First-principles data

We ran r²SCAN on Y3Ni4Sn4 (Immm) and found that its intraband plasma frequency is 3.78 eV, its RMS Fermi velocity is 4.15 ×10⁵ m/s, its ρ0 × λ is 14.8 ×10⁻¹⁶ Ω m², its ωp,min is 2.73 eV, its maximum plasma frequency is 4.69 eV and its figure of merit ρλ along the optimal transport axis is 9.16 ×10⁻¹⁶ Ω m². When orthorhombic Y2Al (Pnma) is calculated with r²SCAN, the intraband plasma frequency is 2.34 eV, the RMS Fermi velocity is 2.72 ×10⁵ m/s, the ρ0 × λ is 25.4 ×10⁻¹⁶ Ω m², the ωp,min is 2.09 eV, the maximum plasma frequency is 2.55 eV and the figure of merit ρλ along the optimal transport axis is 22.1 ×10⁻¹⁶ Ω m².